Calculated properties

Compound, Space group, System, Method, Result
Ta3Ni2Si(100), "Fd-3m, No. 227", "terminated by half a layer of Si, with 2 Ni beneath", r²SCAN, tensile surface stress τ averaged over in-plane directions 3.5 N/m
defect chalcopyrite MnGa2Se4, -, -, r²SCAN, density 4.81 g/cc; energy above the lowest-energy combination of other phases -16 meV per atom; cohesion energy 3.51 eV atom⁻¹